Simulation summary

alpha-quartz SiO<sub>2</sub> (space group P3<sub>2</sub>21) by diffusion Monte Carlo on cohesion (with LDA's fixed nodes) → E<sub>coh</sub> (DMC) 6.51 eV per atom [experiment: cohesive energy = 1857 kJ/mol (α-quartz, 298 K, atomisation enthalpy at 25 °C)]
AlPSe2S2 (space group P222) by diffusion Monte Carlo on cohesion (with LDA's fixed nodes) → E<sub>coh</sub> (DMC) 3.57 eV per atom
Li<sub>4</sub>CaSeI<sub>4</sub> (space group P3m1) by diffusion Monte Carlo on cohesion (with LDA's fixed nodes) → E<sub>coh</sub> (DMC) 3.18 eV per atom
cubic ZrO2 (space group Fm-3m) by diffusion Monte Carlo on cohesion (with LDA's fixed nodes) → E<sub>coh</sub> (DMC) 7.52 eV per atom [experiment: ZrO2 (phase not stated): cohesive energy = 7.573 eV per atom (heats of formation)]